r²SCAN+SOC gives Br substituting for Cl in a sheet of TaGaOCl4 (1 in 16) a VBM depth below vacuum of 7.2 eV. DFT-r2SCAN gives LiCaGaN₂ (102) (P2₁/c) (top layer LiGa, then N, from the bulk band edges) a surface EA of 0.6 eV. r²SCAN with HSE06 band edges gives S(F) in sellaite (magnesium fluoride) (remark: further charges may be stable) a N_unpaired (q = +3) of 0.00, a N_unpaired (q = +1) of 0.00, a N_unpaired (q = 0) of 1 and a N_unpaired (q = -1) of 0.00. DFT-r2SCAN predicts that Y₂RuIrGa₄ (Amm2) has a nearest-neighbour bond length d(Ir–Ga) of 2.59 Å, a nearest-neighbour bond length d(Ru–Ga) of 2.59 Å, a nearest-neighbour bond length d(Y–Ru) of 2.86 Å and a nearest-neighbour bond length d(Y–Ir) of 2.89 Å.